HSE06 hybrid DFT predicts that the (001) facet of Bi2MgS4 (C2/m) (S termination above Bi, from the bulk band edges) has a surface electron affinity of 3.38 eV.
mBEEF predicts that the (100) facet of Al6AsSb5 (C2) (6.4 Å thick layer) has a surface electron affinity of 5.07 eV.
HSE06 hybrid DFT gives the (01-15) surface of delafossite CuTaN2 (R-3m) (ending in half a plane of Cu over TaN2, from the bulk band edges) a surface electron affinity of 3.54 eV.
HSE06 hybrid DFT predicts that the (201) surface of beta-PbO (Pbcm) (ending in Pb over half a plane of O and Pb, from the bulk band edges) has a surface electron affinity of 2.55 eV.
r2SCAN meta-GGA gives the (010) surface of high-pressure clinoenstatite (MgSiO3) (C2/c) (ending in MgO2 over MgSi2O2, from the bulk band edges) a surface electron affinity of 1.80 eV.
HSE06 hybrid DFT gives the (111) surface of TlHgAsS3 (Cmce) (ending in S (out of TlS) over Hg, S, As (out of AsS), S (out of AsS), As (out of AsS), S, Hg, S (out of AsS), Tl, Tl (out of TlS) and S, from the bulk band edges) a surface electron affinity of 4.22 eV.
r²SCAN+rVV10 predicts that the (021) facet of AgBr2Cs (Cmcm) (Cs termination above Br, from the bulk band edges) has a surface electron affinity of 2.81 eV.
r2SCAN meta-GGA predicts that the (11-20) facet of ordered In1.5Al0.5O3 (R-3) (half a plane of O termination above In and 2 O, from the bulk band edges) has a surface electron affinity of 4.32 eV.
r2SCAN meta-GGA gives the (012) facet of GdO3Y (Pnma) (YO termination above O, from the bulk band edges) a surface electron affinity of 0.23 eV.
r²SCAN+U gives the (101) surface of Ca2MnO4 (I4/mmm) (ending in half a plane of O over Ca, from the bulk band edges) a surface electron affinity of 3.73 eV.
HSE06 hybrid DFT predicts that the (110) facet of S8SnV4 (F-43m) (S (out of VS) termination above half a plane of S, V (out of VS), SnV2S4, VS, 2 S, VS and SnV2S4, from the bulk band edges) has a surface electron affinity of 4.84 eV.
HSE06 hybrid DFT gives the (10-10) surface of hexagonal YH3O3 (P63/m) (10.8 Å film) a surface electron affinity of 1.38 eV.
r2SCAN meta-GGA gives the (013) facet of kukharenkoite-(La) (Ba2C3FLaO9) (F termination above 4 O, from the bulk band edges) a surface electron affinity of 1.47 eV.
r2SCAN meta-GGA gives the (001) surface of MgAu2F8 (P21/c) (ending in F over F and Au, from the bulk band edges) a surface electron affinity of 7.39 eV.
HSE06 hybrid DFT gives the (111) facet of As2Pt (Pa-3) (3 As termination above As, from the bulk band edges) a surface electron affinity of 4.66 eV.
DFT (PBEsol) predicts that a (110) film of Mg2MnS6Sc2 (thickness ≈ 10 Å, indices referred to the ordered cell, O substituted for the outermost S) has an electron affinity of 3.00 eV.
HSE06 hybrid DFT predicts that the (001) surface of Zn4O3S (I-42m) (ending in half a plane of Zn over OS, from the bulk band edges) has a surface electron affinity of 3.93 eV.
HSE06 hybrid DFT gives the (10-10) facet of O4PTl3 (P63) (Tl termination above O, from the bulk band edges) a surface electron affinity of 2.06 eV.
r²SCAN+rVV10 gives the (110) facet of ordered Hg0.5Zn0.5Se (Pna21) (Hg termination above Se, from the bulk band edges) a surface electron affinity of 5.16 eV.
HISS+SOC predicts that the (11-20) facet of AgScTe2 (R3m) (8.4 Å thick layer) has a surface electron affinity of 3.88 eV.
HSE06 hybrid DFT predicts that the (001) facet of S3Zr (P21/m) (2 S termination above Zr, from the bulk band edges) has a surface electron affinity of 4.63 eV.
r2SCAN meta-GGA gives the (100) facet of BaO17Sc4Si5 (P21/m) (2 O termination above Sc2O7, from the bulk band edges) a surface electron affinity of 2.31 eV.
r2SCAN meta-GGA gives the (100) facet of CdMg2S2Se (Cmc21) (6.2 Å thick layer) a surface electron affinity of 3.09 eV.
rVV10 gives the (110) facet of Al2CO (I-42d) (4.7 Å thick layer) a surface electron affinity of 4.57 eV.
HSE06 hybrid DFT predicts that the (112) facet of tetragonal double perovskite CdO6Sr2W (2 O termination above O, from the bulk band edges) has a surface electron affinity of 2.48 eV.
HISS predicts that a sheet of MoS10Ta2W2 (Cm) (2-layer slab) (remark: doubtful) has a surface electron affinity of 5.78 eV.
r²SCAN+U predicts that the (110) facet of CrGa2MoO6 (C2/c) (O termination above Cr, from the bulk band edges) has a surface electron affinity of 3.26 eV.
r²SCAN+U predicts that the (10-1) facet of F3Mn (C2/c) (F termination above MnF, from the bulk band edges) has a surface electron affinity of 7.29 eV.
HSE06 hybrid DFT gives the (0001) facet of 4H-Se2Sn (Se termination above Sn, from the bulk band edges) a surface electron affinity of 5.33 eV. As measured, Se2Sn (P-3m1) has a surface electron affinity of 5.18 eV (n-type).
HSE06 hybrid DFT gives the (010) facet of CFSr (C2/m) (10.2 Å thick layer) a surface electron affinity of 0.87 eV.
r²SCAN+U gives the (01-12) facet of BaC2MnO6 (R-3) (O termination above C, O, O and BaMn, from the bulk band edges) a surface electron affinity of 2.23 eV.
r2SCAN meta-GGA gives the (010) surface of SnGeTe2 (Cm) (4.3 Å film) a surface electron affinity of 3.90 eV.